First-principles data

formula & symmetry & method & states at the Fermi level [per eV per atom] \\
\hline
Ba3In4Ge4 & No. 71 & r2SCAN & 0.28 \\